{"formula": "hexagonal BiAu₄Y", "sg": "#191", "xc": "r2SCAN meta-GGA", "hyperbolic window width [eV]": 0.00, "mean ε2 over 800–2500 nm (interband only, no Drude term)": 44}
{"formula": "Y8GeSe3S4", "sg": "R-3m", "xc": "r2SCAN meta-GGA", "hyperbolic window width [eV]": 0.00, "mean ε2 over 800–2500 nm (interband only, no Drude term)": 21}